Calculated properties

## IrNaCs$_2$F$_6$ (space group No. 225)
PBEsol, quasi-harmonic to first order, at constant pressure, with the electrons' part, if any results
heat capacity at constant pressure at 300 K by PBEsol: 233 J/(mol K)

## CaPt3O6 (space group Cmmm)
PBEsol, quasi-harmonic to first order, at constant pressure results
heat capacity at constant pressure at 300 K by PBEsol: 188 J/(mol K)